Compound  Symmetry  Theory  Result
Sc3Si2  P4/mbm, #127  r2SCAN  electric field gradient Vzz at Si 2.58 ×10²¹ V/m²; ηQ(Si) 0.39
CaNiRhSi2  I-4m2, #119  r2SCAN  electric field gradient Vzz at Ca -0.93 ×10²¹ V/m²; ηQ(Ca) 0.00; abs(CQ) for Ca 0.917 MHz; highest Ca NQR frequency 0.196 MHz; electric field gradient Vzz at Ni -1.04 ×10²¹ V/m²; ηQ(Ni) 0.00
Ba2Nd2Fe4O11  Cmmm  r2SCAN+U  electric field gradient Vzz at Ba 7.45 ×10²¹ V/m²; ηQ(Ba) 0.83; abs(CQ) for Ba 42.5 MHz; highest Ba NQR frequency 23.6 MHz
CsPbSe4V  P2_1/m, #11  r2SCAN+rVV10  electric field gradient Vzz at V -1.29 ×10²¹ V/m²; ηQ(V) 0.46; abs(CQ) for V 1.62 MHz; highest V NQR frequency 0.339 MHz
CoMg3Pd2Sn3  P-62m, #189  r2SCAN  electric field gradient Vzz at Sn 10.2 ×10²¹ V/m²; ηQ(Sn) 0.54
Cu6NiGeS8  F-43m  r2SCAN  electric field gradient Vzz at Cu -1.13 ×10²¹ V/m²; ηQ(Cu) 0.19; abs(CQ) for Cu 6.01 MHz; highest Cu NQR frequency 3.02 MHz; electric field gradient Vzz at Ni 0.00 ×10²¹ V/m²; electric field gradient Vzz at Ge 0.00 ×10²¹ V/m²
EuAt2·2H2O  C2/c  r2SCAN  electric field gradient Vzz at Eu 12.9 ×10²¹ V/m²; ηQ(Eu) 0.62; abs(CQ) for Eu 283 MHz; highest Eu NQR frequency 79.7 MHz; electric field gradient Vzz at O -13.2 ×10²¹ V/m²; ηQ(O) 0.81
AgTeS2O8  C2/m  r2SCAN+rVV10  electric field gradient Vzz at Ag 4.16 ×10²¹ V/m²; ηQ(Ag) 0.24; electric field gradient Vzz at Te -89.7 ×10²¹ V/m²; ηQ(Te) 0.08; electric field gradient Vzz at S -4.56 ×10²¹ V/m²; ηQ(S) 0.49
CeSTe2  Cmcm, #63  r2SCAN+rVV10  electric field gradient Vzz at S -3.55 ×10²¹ V/m²; ηQ(S) 0.00; abs(CQ) for S 5.96 MHz; highest S NQR frequency 2.98 MHz
Am3GaMnS7  P6_3, #173  r2SCAN  electric field gradient Vzz at Mn -0.43 ×10²¹ V/m²; ηQ(Mn) 0.00; abs(CQ) for Mn 3.40 MHz; highest Mn NQR frequency 1.02 MHz; electric field gradient Vzz at Ga -0.47 ×10²¹ V/m²; ηQ(Ga) 0.00
BaCu2F8  I-4  r2SCAN  electric field gradient Vzz at Cu -22.1 ×10²¹ V/m²; ηQ(Cu) 0.03; abs(CQ) for Cu 118 MHz; highest Cu NQR frequency 58.8 MHz
Sr2Cu4As3P  P-4m2  r2SCAN  electric field gradient Vzz at Sr 1.12 ×10²¹ V/m²; ηQ(Sr) 0.05; abs(CQ) for Sr 8.24 MHz; highest Sr NQR frequency 1.37 MHz; electric field gradient Vzz at P -8.14 ×10²¹ V/m²; ηQ(P) 0.00
Co2Ga3RuZr3  P-62m, #189  r2SCAN  electric field gradient Vzz at Zr 1.28 ×10²¹ V/m²; ηQ(Zr) 0.22; abs(CQ) for Zr 5.43 MHz; highest Zr NQR frequency 1.61 MHz; electric field gradient Vzz at Co 8.31 ×10²¹ V/m²; ηQ(Co) 0.00
K3TlIn2Cl6  C2/m  r2SCAN+rVV10  electric field gradient Vzz at Tl -1.60 ×10²¹ V/m²; ηQ(Tl) 0.02; electric field gradient Vzz at In -0.59 ×10²¹ V/m²; ηQ(In) 0.02; abs(CQ) for In 11.1 MHz; highest In NQR frequency 1.85 MHz
Cl8H2TlW  P-1, #2  r2SCAN+U+rVV10  electric field gradient Vzz at Tl 1.37 ×10²¹ V/m²; ηQ(Tl) 0.85; electric field gradient Vzz at W 20.0 ×10²¹ V/m²; ηQ(W) 0.32; electric field gradient Vzz at H 2.06 ×10²¹ V/m²; ηQ(H) 0.02
AgPd2Rh  R-3m, #166  r2SCAN  electric field gradient Vzz at Rh 0.62 ×10²¹ V/m²; ηQ(Rh) 0.00; electric field gradient Vzz at Pd 1.27 ×10²¹ V/m²; ηQ(Pd) 0.00; abs(CQ) for Pd 20.3 MHz; highest Pd NQR frequency 6.10 MHz